## Rb3Ac2NpSe6 (rubidium actinium neptunium selenide) (C2/m, No. 12)
r2SCAN+rVV10 results
cell volume: 831.6 Å³
number of atoms in the cell: 24
volume per atom: 34.65 Å³